Calculated properties

Q: What does hybrid DFT (HSE06) give for a (0001) slab of AgCu3O2 [R-3m] (outermost layer O, subsurface AgCu3, from the bulk band edges)?
A: The surface EA is 3.7 eV.